First-principles data

| Compound | Symmetry | Case | Theory | Remark | Result |
|---|---|---|---|---|---|
| Rh2Sn–4H-SiC(0001) interface | - | - | r2SCAN meta-GGA | - | interface energy 0.78 J/m² |
| YScRh2 | Fm-3m | - | r2SCAN meta-GGA | metallic, and in good metals electrons carry most of the heat | bulk over shear modulus 3.11; longitudinal sound speed 4.93 km/s; transverse sound speed 2.34 km/s; mean sound speed 2.63 km/s; Debye temperature 297 K; minimum lattice thermal conductivity 0.77 W/(m K) |
| monoclinic AgAl2Te3I | Cm, #8 | - | r2SCAN meta-GGA | doubtful | electron effective mass 0.40 electron masses |
| orthorhombic GaSiP | Imm2, #44 | - | r2SCAN+rVV10 | - | volume 20.1 Å³ per atom |
| tetragonal Sc3TiCu2 | P4mm, #99 | - | r2SCAN meta-GGA | - | states at the Fermi level 0.75 per eV per atom |
| tetragonal AlInP2(112) [zincblende (110)]/tetragonal ZnGeAs2(110), lattice match 2 | - | - | HSE06 hybrid DFT | not checked against measurements | valence offset (film less substrate) -0.69 eV; conduction offset (film less substrate) 0.45 eV |
| CaSi2O5 | P-1 | C on O's site, site 2i at 0.07 0.2 0.39 | HSE06 hybrid DFT | further charges may be stable | transition level above valence band (0/-1) 3.46 eV; transition level below conduction band (0/-1) 3.48 eV; transition level above valence band (-1/-2) 4.19 eV; transition level below conduction band (-1/-2) 2.75 eV |
| ZrPdSb | Pnma | (001) surface, 11.9 Å film | mBEEF | - | work function 3.81 eV |
| cubic MoMnRuAl | F-43m, #216 | - | r2SCAN meta-GGA | - | electrons per atom (filled shells, Mo 4d) 5.3; band centre from the Fermi level (filled shells, Mo 4d) -3.10 eV; electrons per atom (filled shells, Mn 3d) 5.7; band centre from the Fermi level (filled shells, Mn 3d) -2.71 eV; electrons per atom (filled shells, Ru 4d) 7.4; band centre from the Fermi level (filled shells, Ru 4d) -3.30 eV |
| tetragonal CoCu3Al2 | P4mm, #99 | - | DFT (PBEsol) | - | formation energy -0.21 eV per atom |
| Mg3HfZr2N6 | C2/m | - | r2SCAN meta-GGA | - | shear modulus 137 GPa; Young's modulus 332 GPa; Poisson ratio 0.21; density 6.30 g/cm³; hydrostatic bulk modulus 191 GPa; universal anisotropy index 0.73 |
| trigonal Mg2STe | P3m1, #156 | at 1 GPa | HSE06 hybrid DFT | - | calculated band gap 2.41 eV |
| orthorhombic MgCoNi | Amm2, #38 | - | r2SCAN meta-GGA | - | states at the Fermi level 0.62 per eV per atom |
| orthorhombic CaGa2Ge | Pnma, #62 | - | r2SCAN meta-GGA | - | mean Bader basin volume (Ca) 14.9 Å³; mean Bader basin volume (Ga) 22.7 Å³; mean Bader basin volume (Ge) 24.6 Å³ |
| monoclinic Ca2BiScO6 | P21/c, #14 | - | r2SCAN meta-GGA | - | volume 12.9 Å³ per atom |
| AgZn3 | P-6m2 | - | r2SCAN meta-GGA | - | width of hyperbolic range 0.00 eV; mean interband ε2 from 800 to 2500 nm 44 |
| orthorhombic Ba4NiZn3 | Pmm2, #25 | - | r2SCAN meta-GGA | - | volume 35.5 Å³ per atom |
| triclinic Rb4HgP2S8 | P-1, #2 | - | r2SCAN+rVV10 | - | electron effective mass 1.40 electron masses |
| C6H13N3O9S2 | P-1 | - | r2SCAN+rVV10 shifted to the HSE06 gap | - | onset of direct absorption at 1 per μm 4.54 eV; calculated onset above band gap 0.02 eV; onset of direct absorption at 10 per μm 5.45 eV; direct absorption at 589 nm 0.00 per μm; efficiency of an ideal solar cell 0.5 μm thick by direct absorption 0.0 % |
| BaRhIrGa2 | P4/nmm | - | r2SCAN meta-GGA | - | electrons per atom (filled shells, Ba 5p) 5.9; band centre from the Fermi level (filled shells, Ba 5p) -13.03 eV; electrons per atom (filled shells, Rh 4d) 8.5; band centre from the Fermi level (filled shells, Rh 4d) -2.16 eV; electrons per atom (filled shells, Ir 5d) 8.3; band centre from the Fermi level (filled shells, Ir 5d) -2.28 eV |
| ZrPt2Se4Te2 | P3m1 | - | optB88-vdW | - | density of states within about 0.2 eV of the Fermi level 0.218 states/eV per atom |
| monoclinic Ba8AgGa2 | C2/m, #12 | - | r2SCAN meta-GGA | - | nearest neighbours (Ba–Ga) 3.36 Å; nearest neighbours (Ba–Ag) 3.51 Å |
| monoclinic HgGeSe | C2/m, #12 | - | HSE06+SOC | - | undoped Seebeck coefficient (best conducting, 300 K) -18 μV/K; undoped Seebeck coefficient (best conducting, 600 K) -34 μV/K; undoped Seebeck coefficient (best conducting, 900 K) -46 μV/K; undoped Seebeck coefficient (second, 300 K) -3 μV/K; undoped Seebeck coefficient (second, 900 K) 1 μV/K |
| orthorhombic BaSnOTe | Pnma, #62 | - | r2SCAN+rVV10 | - | rms displacement along one axis at 298 K (Ba) 0.106 Å; rms displacement along one axis at 298 K (Sn) 0.116 Å; rms displacement along one axis at 298 K (O) 0.109 Å; rms displacement along one axis at 298 K (Te) 0.113 Å |